At the EAM (force field) level, titanium aluminide (TiAl) in Pnma, no. 62 (remark: doubtful: it relaxed to a cell whose proportions differ from the given one's by over 8%) shows an energy difference ΔE with respect to the P4/mmm phase of 38.51 meV per atom.